Simulation summary

Q: What does GGA-PBE give for NiCoSi4 (R-3m)?
A: The volume of the unit cell (hexagonal axes) is 233.8 Å³ and the number of atoms in the cell is 18.

Q: What does HSE give for MgAl4As4Se (R3m)?
A: The volume of the unit cell (hexagonal axes) is 706.6 Å³ and the number of formula units Z is 3.

Task: estimate the r²SCAN result for Sc4Ag3Al (P4/mmm).
Answer: volume of the unit cell (Z = 1) 158.4 Å³

Task: estimate the r²SCAN result for CaNi3RhC (P6/mmm).
Answer: volume of the unit cell (Z = 2) 151.2 Å³

Q: What does MACE-MPA-0 (machine-learned potential) give for Mg2GeSiO6 (R3)?
A: The volume of the unit cell (hexagonal axes) is 286.5 Å³ and the number of atoms in the cell is 30.

Task: estimate the r²SCAN result for Sc6Ga2N (Fm-3m).
Answer: volume of the unit cell (Z = 4) 676.1 Å³ and volume per atom 18.78 Å³

Task: estimate the r²SCAN result for Ba2CaSb2 (P-3m1).
Answer: volume of the unit cell 206.8 Å³ and number of atoms in the cell 5

Task: estimate the r²SCAN result for Pd3In7 (Im-3m).
Answer: volume of the unit cell 858.0 Å³ and number of formula units Z 4

Q: What does MACE-MPA-0 (machine-learned potential) give for TiFePtZn (F-43m)?
A: The volume of the unit cell is 222.6 Å³, the number of atoms in the cell is 16 and the volume per atom is 13.92 Å³.

Q: What does r²SCAN+rVV10 give for Al6O (P3m1)?
A: The volume of the unit cell is 299.5 Å³, the number of formula units Z is 3 and the volume per atom is 14.26 Å³.

Q: What does MACE-MPA-0 (machine-learned potential) give for ZrNiGe (P4/nmm)?
A: The volume of the unit cell is 96.51 Å³ and the number of atoms in the cell is 6.

Task: estimate the SevenNet-l3i5 (machine-learned potential) result for WC-type MoN (P-6m2).
Answer: volume of the unit cell (2 atoms) 20.58 Å³

Q: What does r²SCAN give for Fe2Ti3O8 (C2/m)?
A: The volume of the unit cell (Z = 2) is 280.0 Å³ and the volume per atom is 10.77 Å³.

Task: estimate the r²SCAN result for Rb2CoF4 (I4/mmm).
Answer: volume of the unit cell 232.3 Å³, number of formula units Z 2 and volume per atom 16.60 Å³

Q: What does r²SCAN+rVV10 give for AgHg2AlTe4 (I-42m)?
A: The volume of the unit cell is 518.6 Å³ and the number of formula units Z is 2.

Task: estimate the r²SCAN+rVV10 result for Hg8SeTe7 (P3m1).
Answer: volume of the unit cell (16 atoms) 544.9 Å³

Task: estimate the B3LYP result for Ag2VI3O11 (Pbca).
Answer: volume of the unit cell (Z = 8) 2177 Å³ and volume per atom 16.01 Å³

Task: estimate the r²SCAN result for Rb2Pu3IrO12 (C2).
Answer: volume of the unit cell (Z = 2) 627.1 Å³

Q: What does GGA-PBEsol give for InGa2AlSe6 (Cm)?
A: The volume of the unit cell is 461.5 Å³ and the number of atoms in the cell is 20.

Q: What does r²SCAN+rVV10 give for Pd5Se2 (C2/c)?
A: The volume of the unit cell (28 atoms) is 452.5 Å³.

Q: What does SevenNet-l3i5 (machine-learned potential) give for Sc2Mn2Ni3Ru (Fmmm)?
A: The volume of the unit cell is 449.1 Å³, the number of atoms in the cell is 32 and the volume per atom is 14.03 Å³.

Q: What does LDA give for NaGaSe2 (I4/mcm)?
A: The volume of the unit cell (16 atoms) is 342.2 Å³.

Q: What does MACE-MPA-0 (machine-learned potential) give for Li4Cd2Si2SeS5Te2 (P1)?
A: The volume of the unit cell is 379.9 Å³, the number of formula units Z is 1 and the volume per atom is 23.74 Å³.

Task: estimate the r²SCAN result for LaY2Ni2CuSi5Se (Pmmn).
Answer: volume of the unit cell 421.4 Å³ and number of atoms in the cell 24